Simulation summary

Li2SiS3 [Cmc2_1] by PBE => net magnetic moment 0.00 μB per formula unit
Cu2Sc3AlO8 [R-3m] by LAK (remark: another spin order may be lower) => net magnetic moment per formula unit 2.00 μB
L12 MnPd3 [Pm-3m] by WC (remark: other calculations of this phase find no net moment) => total spin moment 4.42 μB/formula unit
CuAu5Se3 [P1] by r²SCAN+rVV10 => net magnetic moment 0.00 μB per formula unit
Co6Al19 [C2/m] by r2SCAN => net magnetic moment 0.00 μB/formula unit
Y3Ge7 [Cmmm] by r2SCAN => magnetic moment 0.00 μB/formula unit
orthorhombic Fe7C3 [Pnma] by MS2 => magnetic moment 13.60 μB per formula unit
Rb3LiU2Se6 [C2/m] by r²SCAN+rVV10 => total spin moment per formula unit 4.00 μB